DFT results

## HfWSn [I4/mmm]
rev-vdW-DF2 results
conventional cell volume: 247.5 Å³
number of formula units Z: 4

## GeSbSe3 [R-3, No. 148]
HSE06+D3 results
unit cell volume (hexagonal axes): 758.7 Å³
number of formula units Z: 6

## AlAsPt2Ti2 [Pmn21, No. 31]
PBEsol results
conventional cell volume (12 atoms): 184.7 Å³

## Ag16Ge8Mg7PbSe32 [P-4, No. 81]
HSEsol results
unit cell volume (64 atoms): 1629 Å³

## Cl4CsRe [I4/mcm, No. 140]
r2SCAN+rVV10 results
unit cell volume: 786.5 Å³
number of atoms in the cell: 24

## CuNbRh2 [Fm-3m, No. 225]
optB86b-vdW results
conventional cell volume (16 atoms): 229.4 Å³
volume per atom: 14.34 Å³

## K2Li4O3 [I4/mmm]
r²SCAN results
unit cell volume: 205.7 Å³
number of formula units Z: 2

## NiAs-type MgPo [P63/mmc]
r²SCAN results
unit cell volume (Z = 2): 115.5 Å³

## HfNSc [P-6m2, No. 187]
HISS+SOC results
cell volume (Z = 2): 92.32 Å³
volume per atom: 15.39 Å³

## Se3Ti2 [R-3c, No. 167]
r²SCAN results
volume of the unit cell (hexagonal axes, 30 atoms): 622.1 Å³

## B4Cr2Zr [Immm, No. 71]
PBEsol results
unit-cell volume (Z = 2): 127.0 Å³

## rutile O2V
r²SCAN results
remark: doubtful
volume of the unit cell (6 atoms): 57.90 Å³

## Si2GeSn [P3m1]
MACE-MPA-0 (machine-learned potential) results
volume of the conventional unit cell (4 atoms): 98.85 Å³

## Cs2HgSn [P-4m2]
r²SCAN results
conventional cell volume (16 atoms): 817.9 Å³

## SSe4Sr6Te [C2/m, No. 12]
PBEsol results
cell volume V: 725.4 Å³
number of formula units Z: 2

## Co3Ir [Pm-3m, No. 221]
r²SCAN results
cell volume V (4 atoms): 48.20 Å³